DFT results

r2SCAN meta-GGA predicts that LuNiSi2 [Cmcm] has a theoretical energy gap of 0.00 eV.
Boltzmann equation in r²SCAN gives ThCu₂P₂ [P3̄m1, #164] (temperature: 300) a r2SCAN BTE lattice thermal conductivity at 300 K, averaged over x, y and z of 8.87 W/(m·K).
PBEsol with the coupling to phonons predicts that Ti₃O [P6₃22, #182] has a Sommerfeld coefficient of 13.93 mJ/(mol K²).
PET-MAD-S 1.6 (machine-learned potential) predicts that AgAl₆ [R3̄, #148] has a min. optical phonon freq. at Γ (imag. as negative) of 126.2 cm^-1.
r2SCAN meta-GGA predicts that La₂AgHg₃ [P6/mmm, #191] has a rigidity modulus of 23 GPa and a Young's modulus of elasticity of 62 GPa.
r²SCAN+U+rVV10 predicts that Mn3O(OH)5 [P1] has a magnetic moment per atom of 0.00 μ_B/atom.
r2SCAN meta-GGA predicts that BaAuGe [P6̄m2, #187] has a theoretical density of 7.97 g/cm³, a crystal binding energy relative to isolated atoms of 3.84 eV atom⁻¹ and a density of states at the Fermi level of 0.79 per eV per atom.
HSE06 hybrid DFT predicts that La₂O₃ [Pnma, #62] has a theoretical energy gap of 3.80 eV. In the lab, La2O3 (P-3m1) shows a band gap of 6.0 eV (approximate).
DFT (PBE) gives Li₂SrAs₂ [I4/mmm, #139] a volume of 20.7 Å^3/atom.
r²SCAN+rVV10 gives Cs2K8U5O20 [C2/m] a heat of formation of -2.87 eV atom⁻¹.
r2SCAN meta-GGA predicts that Ba₂AuCl₂F₃ [Cmme, #67] has a theoretical density of 5.33 g/cm³, a formation energy ΔE_cp relative to the most competing phases of 31 meV/atom and a crystal binding energy relative to isolated atoms of 4.57 eV atom⁻¹.
GW (G0W0@r²SCAN) gives Ir₂Se₂BrCl [P2/m, #10] (start: r²SCAN) a theoretical energy gap of 1.92 eV.
GW (G0W0@PBE) gives Li2O [Fm-3m] (+0.75% shear strain between [001] and [110]) a theoretical minimum vertical band gap of 7.857 eV.
HSE06 hybrid DFT predicts that Li₂LaO₂(OH) [P2₁/m, #11] (remark: without LO-TO splitting) has a highest phonon wavenumber at q = 0 (without LO–TO splitting) of 3856 cm^-1.
the Bethe-Salpeter equation (on r²SCAN's bands) gives Sr(HF2)F [P4/nmm] (gap: G0W0) a lowest singlet exciton binding energy from the Bethe–Salpeter equation of 1.602 eV, an offset above S_1 of the lowest singlet exciton that is not optically dark of 0.000 meV and a singlet–triplet energy gap ΔE_ST of 166.2 meV.
PET-OMAD-S (machine-learned potential) gives ordered Mg₀.₅Zn₀.₅Se [P3m1, #156] a C44 of 14.32 GPa, a Poisson's ratio ν_H in the Hill approximation of 0.350, a v_L (polycrystal) of 4.256 km/s, a transverse sound velocity v_t of the polycrystalline aggregate of 2.043 km/s and an elastic Debye temperature θ_D of 236.3 K.
r²SCAN+rVV10 gives FeCl₂ [P6̄m2, #187] a theoretical density of 3.29 g/cm³ and a crystal binding energy relative to isolated atoms of 3.55 eV atom⁻¹. Experimentally, FeCl2 (R-3m) has a cohesive energy of 3.47 eV per atom (heats of formation). Experimentally, FeCl2 (hexagonal, R-3m) has a density of 3.16 g/cm³ (298 K).
PBEsol, quasi-harmonic to first order gives ThRhSi3 [I4mm] an α_L (directional mean, 300 K, PBEsol) of 8.0 ppm/°C, a PBEsol mean coefficient of linear thermal expansion (CLTE) between 300 and 1000 K of 8.6 ppm/°C, an average Grüneisen parameter at 300 K (PBEsol) of 1.59 and a thermal pressure coefficient αK_T at 300 K (PBEsol) of 3.44 MPa/K.
DFT-LDA gives B2 ScAl [Pm3̄m, #221] (under biaxial strain of +1.2% in the (001) plane) a volume of 18.3 Å^3/atom.
DFT (PBE) gives Rh3Te [P4/nmm] a volume of 19.7 Å^3/atom.
revTPSS predicts that InGaBP₃ [Imm2, #44] (in the InGaBAs₃ lattice) has a theoretical energy gap of 0.48 eV.
r2SCAN meta-GGA predicts that Hf₂V₃Ga [P6₃/mmc, #194] has a theoretical density of 9.59 g/cm³.
DFT (PBEsol) gives InAl₂As₂P [P3m1, #156] a theoretical energy gap of 1.38 eV.
PBEsol+DMFT at 600 K with a fixed double counting predicts that florenskyite (TiFeP) (double counting: fixed, kelvin: 600) has a spectral weight on magnetic ions normalised to the total at the poorer edge of the DMFT energy gap, assigned 0 if there is no gap or a broad band sets it of 0.0 %.